Experiment gives unstrained ZnSe (zincblende, F-43m) a hole mass of 0.6 m_e. With DFT-LDA, we obtain for zinc-blende ZnSe (F-43m) (-2% uniaxial strain along [001]) a hole conductivity effective mass (directional harmonic mean) of 0.196 m_e.